r2SCAN run on La2Pt4AgGe3 (P-4m2) finished: mean interband ε2 from 800 to 2500 nm = 30
r2SCAN run on BaAu4 (C2/m) finished: mean interband ε2 from 800 to 2500 nm = 28
r2SCAN run on Mo2P3 (C2/m) finished: mean interband ε2 from 800 to 2500 nm = 24
r2SCAN run on Ti2ZnB2 (Cmmm) finished: mean interband ε2 from 800 to 2500 nm = 23
r2SCAN run on La5Pd6 (Cmmm) finished: mean interband ε2 from 800 to 2500 nm = 25
r2SCAN run on FeRuIr2 (P4/mmm) finished: mean interband ε2 from 800 to 2500 nm = 96
r2SCAN run on YHf3Pd12 (P4/mmm) finished: mean interband ε2 from 800 to 2500 nm = 6.1
r2SCAN run on Cr5Pt3 (Cmmm) finished: mean interband ε2 from 800 to 2500 nm = 37
r2SCAN run on Mn2IrGa (P4/mmm) finished: mean interband ε2 from 800 to 2500 nm = 28
r2SCAN run on Mg3CuAu4 (P4/mmm) finished: mean interband ε2 from 800 to 2500 nm = 34
r2SCAN run on LaEuRu4Si4 (P4/mmm) finished: mean interband ε2 from 800 to 2500 nm = 22
r2SCAN run on Pd7GeAs2 (I4/mmm) finished: mean interband ε2 from 800 to 2500 nm = 48